Q: What does rVV10 give for Na2UI6 (R-3) (remark: doubtful: the run may have ended in a false, metastable or unconverged electronic or spin state)?
A: The volume of the unit cell (hexagonal axes, Z = 3) is 1066 Å³ and the volume per atom is 39.48 Å³.

Task: estimate the GGA-PBEsol result for AlGa₂B₂N₅ (R3m, rhombohedral).
Answer: volume of the unit cell (hexagonal axes, 30 atoms) 269.3 Å³

Task: estimate the r2SCAN meta-GGA result for MgGeO₃ ilmenite.
Answer: volume of the unit cell (hexagonal axes, 30 atoms) 290.9 Å³ and volume per atom 9.696 Å³

Task: estimate the MS-B86bl result for Au₅Ca (P6/mmm, hexagonal).
Answer: volume of the unit cell (Z = 1) 121.9 Å³ and volume per atom 20.32 Å³

Task: estimate the HSE06 hybrid DFT result for AlCu₂ (Fm-3m, cubic).
Answer: volume of the unit cell 184.1 Å³, number of atoms in the cell 12 and volume per atom 15.34 Å³

Task: estimate the rev-vdW-DF2 result for ordered W₀.₅Mo₀.₅Te₂ (P-6m2, hexagonal).
Answer: volume of the unit cell (6 atoms) 152.5 Å³ and volume per atom 25.41 Å³

Q: What does GGA-PBEsol give for ZrSi3 (Pm-3m)?
A: The volume of the unit cell (4 atoms) is 61.61 Å³.

Task: estimate the LDA+U result for ZnCoSr₂O₂S₂ (P3m1, trigonal).
Answer: volume of the unit cell (Z = 1) 141.8 Å³